DFT results

Calculations on SrPdP$_2$O$_7$ (Imma) with r2SCAN with spin–orbit coupling (remark: The undoped crystal's own electrons and holes change the coefficient by 10 μV/K or more up to 10¹⁹ per cm³ at 900 K, and the second set's often at heavier doping and lower temperature too. Those values hang on the gap, and on giving electrons and holes the same relaxation time. r2SCAN usually makes a gap too narrow. HSE06 gives these bands a gap of 2.55 eV) yield a Seebeck coefficient S (undoped, DOS scattering, 600 K) of 862 uV/K and a Seebeck coefficient S (undoped, DOS scattering, 900 K) of 624 uV/K.

Calculations on Ir$_3$Ge$_7$ (Im$\bar{3}$m) with HSE06 with spin–orbit coupling yield a Seebeck coefficient S (undoped, DOS scattering, 300 K) of -35 uV/K, a Seebeck coefficient S (undoped, DOS scattering, 600 K) of -24 uV/K and a Seebeck coefficient S (undoped, DOS scattering, 900 K) of -17 uV/K.

With HSE06 with spin–orbit coupling, we obtain for La$_2$Ti$_2$O$_5$Se$_2$ (C2/m) a Seebeck coefficient S (undoped, DOS scattering, 900 K) of 596 uV/K.

With r2SCAN with spin–orbit coupling, we obtain for Sr$_3$Al$_2$Sn$_2$ (Immm) (remark: The undoped crystal's own electrons and holes change the coefficient by 10 μV/K or more up to 10²¹ per cm³ at 300 K, up to 10²¹ at 600 K and up to 10²¹ at 900 K, and the second set's often at heavier doping and lower temperature too. Those values, of which some even have their sign reversed, hang on the overlap, and on giving electrons and holes the same relaxation time. r2SCAN can close a real gap. HSE06 gives these bands no gap) a Seebeck coefficient S (undoped, DOS scattering, 300 K) of -10 uV/K, a Seebeck coefficient S (undoped, DOS scattering, 600 K) of -7 uV/K and a Seebeck coefficient S (undoped, DOS scattering, 900 K) of -2 uV/K.

Calculations on BaGe$_2$As$_2$ (P4$_2$mc) with r2SCAN with spin–orbit coupling (remark: The undoped crystal's own electrons and holes change the coefficient by 10 μV/K or more up to 10¹⁸ per cm³ at 600 K and up to 10¹⁹ at 900 K, and the second set's often at heavier doping and lower temperature too. Those values hang on the gap, and on giving electrons and holes the same relaxation time. r2SCAN usually makes a gap too narrow. HSE06 gives these bands a gap of 0.69 eV) yield a Seebeck coefficient S (undoped, DOS scattering, 300 K) of 479 uV/K, a Seebeck coefficient S (undoped, DOS scattering, 600 K) of 283 uV/K and a Seebeck coefficient S (undoped, DOS scattering, 900 K) of 206 uV/K.

Calculations on SrZnHf$_2$N$_4$ (Cmcm) with r2SCAN with spin–orbit coupling (remark: The undoped crystal's own electrons and holes change the coefficient by 10 μV/K or more up to 10¹⁸ per cm³ at 900 K, and the second set's often at heavier doping and lower temperature too. Those values hang on the gap, and on giving electrons and holes the same relaxation time. r2SCAN usually makes a gap too narrow. HSE06 gives these bands a gap of 1.57 eV) yield a Seebeck coefficient S (undoped, DOS scattering, 600 K) of -642 uV/K and a Seebeck coefficient S (undoped, DOS scattering, 900 K) of -526 uV/K.

Calculations on Ba$_3$Sr$_2$CaTe$_6$ (C2/m) with r2SCAN with spin–orbit coupling yield a Seebeck coefficient S (undoped, DOS scattering, 900 K) of -248 uV/K.

Calculations on chalcostibite-type copper antimony diselenide with r2SCAN with spin–orbit coupling (remark: The undoped crystal's own electrons and holes change the coefficient by 10 μV/K or more up to 10¹⁸ per cm³ at 600 K and up to 10²⁰ at 900 K, and the second set's often at heavier doping and lower temperature too. Those values, of which some even have their sign reversed, hang on the gap, and on giving electrons and holes the same relaxation time. r2SCAN usually makes a gap too narrow) yield a Seebeck coefficient S (undoped, DOS scattering, 600 K) of -454 uV/K and a Seebeck coefficient S (undoped, DOS scattering, 900 K) of -314 uV/K.

With r2SCAN with spin–orbit coupling, we obtain for TaSiAs (P4/nmm) (remark: The undoped crystal's own electrons and holes change the coefficient by 10 μV/K or more up to 10²¹ per cm³ at 300 K, up to 10²¹ at 600 K and up to 10²¹ at 900 K, and the second set's often at heavier doping and lower temperature too. Those values hang on the overlap, and on giving electrons and holes the same relaxation time. r2SCAN can close a real gap. HSE06 gives these bands no gap) a Seebeck coefficient S (undoped, DOS scattering, 300 K) of -3 uV/K, a Seebeck coefficient S (undoped, DOS scattering, 600 K) of -4 uV/K and a Seebeck coefficient S (undoped, DOS scattering, 900 K) of -2 uV/K.

With HSE06 with spin–orbit coupling, we obtain for AgIn3Se5 (P1) a Seebeck coefficient S (undoped, DOS scattering, 900 K) of -717 uV/K.

With r2SCAN with spin–orbit coupling, we obtain for MgBe$_2$As$_2$ (P$\bar{3}$m1) (remark: The undoped crystal's own electrons and holes change the coefficient by 10 μV/K or more up to 10¹⁸ per cm³ at 900 K, and the second set's often at heavier doping and lower temperature too. Those values hang on the gap, and on giving electrons and holes the same relaxation time. r2SCAN usually makes a gap too narrow. HSE06 gives these bands a gap of 0.84 eV) a Seebeck coefficient S (undoped, DOS scattering, 600 K) of -265 uV/K and a Seebeck coefficient S (undoped, DOS scattering, 900 K) of -262 uV/K.

Calculations on cubic gallium antimonide with r2SCAN with spin–orbit coupling (remark: The undoped crystal's own electrons and holes change the coefficient by 10 μV/K or more up to 10¹⁸ per cm³ at 600 K and up to 10¹⁹ at 900 K, and the second set's often at heavier doping and lower temperature too. Those values, of which some even have their sign reversed, hang on the gap, and on giving electrons and holes the same relaxation time. r2SCAN usually makes a gap too narrow. HSE06 gives these bands a gap of 0.66 eV) yield a Seebeck coefficient S (undoped, DOS scattering, 300 K) of -471 uV/K, a Seebeck coefficient S (undoped, DOS scattering, 600 K) of -251 uV/K and a Seebeck coefficient S (undoped, DOS scattering, 900 K) of -182 uV/K.

With r2SCAN with spin–orbit coupling, we obtain for tantalum nickel sulfide (Ta$_2$NiS$_5$) (Cmcm) (remark: The undoped crystal's own electrons and holes change the coefficient by 10 μV/K or more up to 10²⁰ per cm³ at 300 K, up to 10²⁰ at 600 K and up to 10²¹ at 900 K, and the second set's often at heavier doping and lower temperature too. Those values, of which some even have their sign reversed, hang on the gap, and on giving electrons and holes the same relaxation time. r2SCAN usually makes a gap too narrow. HSE06 gives these bands a gap of 0.46 eV) a Seebeck coefficient S (undoped, DOS scattering, 300 K) of 73 uV/K, a Seebeck coefficient S (undoped, DOS scattering, 600 K) of 43 uV/K and a Seebeck coefficient S (undoped, DOS scattering, 900 K) of 10 uV/K.

With r2SCAN with spin–orbit coupling, we obtain for Cu2AlBSe4 (I-4) a Seebeck coefficient S (undoped, DOS scattering, 900 K) of -952 uV/K.

Calculations on tetragonal thallium monoselenide with r2SCAN with spin–orbit coupling (remark: The undoped crystal's own electrons and holes change the coefficient by 10 μV/K or more up to 10¹⁸ per cm³ at 300 K, up to 10¹⁹ at 600 K and up to 10²⁰ at 900 K, and the second set's often at heavier doping and lower temperature too. Those values, of which some even have their sign reversed, hang on the gap, and on giving electrons and holes the same relaxation time. r2SCAN usually makes a gap too narrow. HSE06 gives these bands a gap of 0.44 eV) yield a Seebeck coefficient S (undoped, DOS scattering, 300 K) of -67 uV/K, a Seebeck coefficient S (undoped, DOS scattering, 600 K) of -40 uV/K and a Seebeck coefficient S (undoped, DOS scattering, 900 K) of -26 uV/K.

With r2SCAN with spin–orbit coupling, we obtain for BiGaRh$_2$S$_6$ (P2$_1$/m) (remark: The undoped crystal's own electrons and holes change the coefficient by 10 μV/K or more up to 10¹⁸ per cm³ at 600 K and up to 10¹⁹ at 900 K, and the second set's often at heavier doping and lower temperature too. Those values hang on the gap, and on giving electrons and holes the same relaxation time. r2SCAN usually makes a gap too narrow. HSE06 gives these bands a gap of 1.55 eV) a Seebeck coefficient S (undoped, DOS scattering, 600 K) of 180 uV/K and a Seebeck coefficient S (undoped, DOS scattering, 900 K) of 114 uV/K.

With HSE06 with spin–orbit coupling, we obtain for TlC$_3$H$_2$Se (P$\bar{1}$) a Seebeck coefficient S (undoped, DOS scattering, 900 K) of -576 uV/K.

With HSE06 with spin–orbit coupling, we obtain for LaAsTe (Pnma) a Seebeck coefficient S (undoped, DOS scattering, 300 K) of -551 uV/K, a Seebeck coefficient S (undoped, DOS scattering, 600 K) of -271 uV/K and a Seebeck coefficient S (undoped, DOS scattering, 900 K) of -157 uV/K.

With r2SCAN with spin–orbit coupling, we obtain for Cu$_2$HgGeTeSe$_3$ (Cm) (remark: The undoped crystal's own electrons and holes change the coefficient by 10 μV/K or more up to 10¹⁹ per cm³ at 300 K, up to 10²⁰ at 600 K and up to 10²⁰ at 900 K, and the second set's often at heavier doping and lower temperature too. Those values, of which some even have their sign reversed, hang on the overlap, and on giving electrons and holes the same relaxation time. r2SCAN can close a real gap. HSE06 gives these bands a gap of 0.38 eV) a Seebeck coefficient S (undoped, DOS scattering, 300 K) of -94 uV/K, a Seebeck coefficient S (undoped, DOS scattering, 600 K) of -87 uV/K and a Seebeck coefficient S (undoped, DOS scattering, 900 K) of -77 uV/K.

With HSE06 with spin–orbit coupling, we obtain for SrSnSeS (Pmm2) a Seebeck coefficient S (undoped, DOS scattering, 300 K) of 265 uV/K, a Seebeck coefficient S (undoped, DOS scattering, 600 K) of 106 uV/K and a Seebeck coefficient S (undoped, DOS scattering, 900 K) of 50 uV/K.

Calculations on BaAgInSe$_3$ (P2$_1$/m) with r2SCAN with spin–orbit coupling (remark: The undoped crystal's own electrons and holes change the coefficient by 10 μV/K or more up to 10¹⁸ per cm³ at 900 K, and the second set's often at heavier doping and lower temperature too. Those values hang on the gap, and on giving electrons and holes the same relaxation time. r2SCAN usually makes a gap too narrow. HSE06 gives these bands a gap of 1.30 eV) yield a Seebeck coefficient S (undoped, DOS scattering, 600 K) of -760 uV/K and a Seebeck coefficient S (undoped, DOS scattering, 900 K) of -502 uV/K.

Calculations on Na2ZrSe3 (C2/m) with r2SCAN with spin–orbit coupling yield a Seebeck coefficient S (undoped, DOS scattering, 900 K) of 475 uV/K.

With r2SCAN with spin–orbit coupling, we obtain for ordered Ga$_{0.2}$Al$_{0.8}$P (Imm2) a Seebeck coefficient S (undoped, DOS scattering, 900 K) of -774 uV/K.

With DFT-HSE06, we obtain for TmMgSn (I4/mmm) a Seebeck coefficient S (undoped, DOS scattering, 300 K) of 6 uV/K, a Seebeck coefficient S (undoped, DOS scattering, 600 K) of 7 uV/K and a Seebeck coefficient S (undoped, DOS scattering, 900 K) of 5 uV/K.